Calculated properties

TaSnS2Se2 [P-1] by rVV10 => volume of the unit cell 147.1 Å³, number of formula units Z 1, volume per atom 24.52 Å³
La2RuGe [Amm2] by r2SCAN meta-GGA => volume of the unit cell 204.8 Å³, number of atoms in the cell 8, volume per atom 25.60 Å³
Ti4ZnO2 [Cmcm] by r2SCAN meta-GGA => volume of the unit cell 343.6 Å³, number of atoms in the cell 28, volume per atom 12.27 Å³
GaPSSe3 [P1] by PBE0 => volume of the unit cell (6 atoms) 156.6 Å³